DFT results

interface between Sc₅Si₃ and InGaAs₂(110)
functional: r²SCAN
interfacial energy: -0.52 J/m2

BiGa₂Sb (space group Pmm2)
functional: PBEsol
V/N: 30 Å³/atom

AlFeO₆Y₂ (space group P2₁/c)
functional: r²SCAN+U
ΔE to next VB (same spin): 0.00 eV

Pb2MnF11 (space group Ibam)
functional: r²SCAN
E above hull: 165 meV atom⁻¹
E_coh per atom: 3.49 eV per atom
density: 5.55 g/cm3
ΔH_f (incl. SOC): -2.124 eV per atom